Simulation summary

* Ti-Nb-Al compound Ti₈Nb₆Al [R3̄]: r2SCAN mean Bader charge (Ti) 0.62 e, mean Bader charge (Nb) -0.66 e, mean Bader charge (Al) -1.00 e
* Ag2SiSe3 [Cc]: r2SCAN + SOC r2SCAN gap with the coupling 1.48 eV
* Sr-Mn-Sn compound SrMnSn₃ [Pm3̄m], on the lattice of SrMnGa3: r2SCAN elastic constant C44 18.03 GPa, largest spin moment on one atom 1.948 μB, Poisson's ratio (Hill average) 0.356, longitudinal speed of sound in a polycrystal 4.946 km/s, transverse speed of sound in a polycrystal 2.338 km/s, elastic Debye temperature 283.2 K
* Si₂Te₂I [P1̄], isolated sheet, 1 layer: r2SCAN+D3(BJ) cleavage energy 0.2 J/m²
* strontium copper silicide SrCu₂Si [R3̄m]: isotropic Eliashberg theory in r2SCAN superconducting temperature by isotropic Eliashberg theory 0.0 K
* cesium lithium chromium fluoride Cs₂LiCr₃F₁₂ [R3̄m]: r2SCAN+U nearest neighbours (Cr–F) 1.87 Å, nearest neighbours (Li–F) 2.04 Å, nearest neighbours (Cs–F) 3.07 Å
* scandium oxide Sc₅O [C2/c]: r2SCAN volume 20 Å³ per atom
* BaCe₂Si₂S₈ [Cc]: r2SCAN+rVV10 magnetisation 0.072 T
* SrCuAl2Si [I4mm]: r2SCAN mean interband ε2 from 800 to 2500 nm 18
* calcium lanthanum palladium germanide CaLaPd₄Ge₂ [P6̄m2]: r2SCAN quadrupole coupling size (La) 63.0 MHz, highest NQR line (La) 13.5 MHz, field gradient Vzz (Ge) 7.43 ×10²¹ V/m², field gradient's asymmetry (Ge) 0.00, quadrupole coupling size (Ge) 35.2 MHz, highest NQR line (Ge) 5.87 MHz
* HfZrN2 [R-3m]: r2SCAN shear modulus 161 GPa, Young's modulus 404 GPa
* Zr4PdPt3 [Pm]: r2SCAN absorption of a small sphere in water (400 to 700 nm) 15 μm²/μm³, absorption of a small sphere in water (700 to 1350 nm) 5.3 μm²/μm³